Computed values

MgNiO2 (space group R-3m) by r²SCAN+U => conventional cell volume (hexagonal axes) 110.5 Å³, number of formula units Z 3
Ta3NbCo4Ge4 (space group No. 215) by DFT (PBEsol) => conventional cell volume 179.8 Å³, number of formula units Z 1
Zr3NbCN3 (space group No. 123) by MS-PBEl => conventional cell volume 95.35 Å³, number of atoms in the cell 8
GaAlAs2 (space group No. 156) by DFT (PBEsol) => conventional cell volume 91.22 Å³, number of formula units Z 1
Cr4FeRu3N2 (space group No. 139) by MACE-MPA-0 (machine-learned potential) => conventional cell volume 218.8 Å³, number of atoms in the cell 20
indium monosulfide (space group No. 12) by r²SCAN+rVV10 => conventional cell volume (8 atoms) 188.0 Å³
zinc silicon nitride (space group No. 160) by PET-OMAD-S+D3(BJ) (machine-learned potential) => conventional cell volume (hexagonal axes) 123.1 Å³, number of atoms in the cell 12, volume per atom 10.26 Å³
Y2InN (space group No. 166) by SG4 => conventional cell volume (hexagonal axes, 12 atoms) 246.4 Å³
NaRuBr6 (space group No. 84) by r²SCAN+rVV10 => conventional cell volume (16 atoms) 455.8 Å³
Hf2ZrTiO8 (space group No. 8) by PET-OMAD-S (machine-learned potential) => conventional cell volume 247.4 Å³, number of atoms in the cell 24
CaGa2Si2 (space group No. 164) by MS-B86bl => conventional cell volume (Z = 1) 107.0 Å³
WMoSTe3 (space group P3m1) by rev-vdW-DF2 => conventional cell volume 139.7 Å³, number of atoms in the cell 6
Pb2SnF6 (space group No. 62) by r²SCAN+rVV10 => conventional cell volume (Z = 4) 571.3 Å³
Pt7Ge (space group No. 225) by DFT (PBEsol) => conventional cell volume (32 atoms) 481.0 Å³
RbNaO6 (space group No. 12) by MACE-MPA-0 (machine-learned potential) (remark: doubtful: it relaxed to a cell whose proportions differ from the given one's by over 8%) => conventional cell volume 269.6 Å³, number of formula units Z 2
Sb4Se3 (space group No. 166) by PET-OMat-S+D3(BJ) (machine-learned potential) => conventional cell volume (hexagonal axes, Z = 3) 574.6 Å³
NiCu (space group No. 12) by EAM (force field) => conventional cell volume 90.68 Å³, number of atoms in the cell 8
YScGaN3 (space group No. 12) by DFT (PBE) => conventional cell volume (24 atoms) 294.2 Å³
Zn2Ge3O8 (space group P-3) by r2SCAN meta-GGA => conventional cell volume (Z = 3) 377.9 Å³
Cd2Zn5S5Se2 (space group No. 160) by DFT (PBEsol) => conventional cell volume (hexagonal axes) 909.4 Å³, number of atoms in the cell 42
Ti4Mo2Al3C3 (space group No. 15) by r2SCAN meta-GGA => conventional cell volume 645.6 Å³, number of atoms in the cell 48, volume per atom 13.45 Å³
Ca2Y4AlGaO2 (space group No. 139) by HISS => conventional cell volume 419.4 Å³, number of atoms in the cell 20
ZnLaYAl (space group No. 216) by MS1 => conventional cell volume 404.1 Å³, number of formula units Z 4
2H delafossite InAgO2 by HSE06 hybrid DFT => conventional cell volume (Z = 2) 118.7 Å³
chalcopyrite lithium indium diselenide by HSE06 hybrid DFT => conventional cell volume (16 atoms) 421.4 Å³
La2Ni2In (space group Cmmm) by DFT (PBEsol) => conventional cell volume 221.5 Å³, number of formula units Z 2
K2TaNbO6 (space group No. 8) by MACE-MPA-0 (machine-learned potential) => conventional cell volume (20 atoms) 268.1 Å³
CsRbThPbS4 (space group P2/m) by r²SCAN+SOC => conventional cell volume 250.3 Å³, number of formula units Z 1, volume per atom 31.29 Å³
PbGe7 (space group No. 25) by GFN1-xTB (tight binding) => conventional cell volume (Z = 1) 209.0 Å³
Cu2SSe (space group No. 156) by SevenNet-0 (machine-learned potential) => conventional cell volume 221.1 Å³, number of formula units Z 3
(ClO2)BF4 (space group No. 9) by r²SCAN+rVV10 => conventional cell volume 398.4 Å³, number of atoms in the cell 32
NdYNBr3 (space group No. 12) by r²SCAN+rVV10 => conventional cell volume 641.8 Å³, number of formula units Z 4, volume per atom 26.74 Å³